First-principles data

crystal & space group & method & result \\
\hline
ErPdAs & F$\bar{4}$3m & MS-B86bl & cell volume 252.0 Å³; number of formula units Z 4 \\
NaAlSTe & I2$_1$2$_1$2$_1$ & PET-OMat-S (machine-learned potential) & cell volume (Z = 4) 450.5 Å³ \\